Calculated properties

When O6Pb2TiZr (space group P4mm, tetragonal) is calculated with DFT (LDA), the unit cell volume (10 atoms) is 130.4 Å³.

When Pt2V (space group Cmcm, orthorhombic) is calculated with DFT-PBEsol, the unit cell volume is 170.7 Å³, the number of atoms in the cell is 12 and the volume per atom is 14.23 Å³.

When FeGaNbRu (space group F-43m, cubic) is calculated with DFT (r2SCAN), the unit cell volume is 220.5 Å³, the number of formula units Z is 4 and the volume per atom is 13.78 Å³.

When CsCl-type LaZn (space group Pm-3m) is calculated with DFT (r2SCAN), the unit cell volume is 52.88 Å³ and the number of atoms in the cell is 2.